DFT results

crystal; space group; method; result
P2Pd; C2/c; DFT (PBEsol); "volume of the unit cell 197.4 Å³; number of atoms in the cell 12"
Ag4Au4Ge; I4/mmm; MACE-MPA-0 (machine-learned potential); "unit-cell volume 324.9 Å³; number of atoms in the cell 18; volume per atom 18.05 Å³"